Computed values

compound, symmetry, method, result
tetragonal Ni2CuZn3, "P4/mmm, No. 123", RPBE, unit-cell volume (Z = 1) 76.75 Å³
triclinic Mn2O2(SeO3), "P-1, No. 2", r2SCAN+U+rVV10, unit-cell volume (Z = 2) 201.8 Å³; volume per atom 12.61 Å³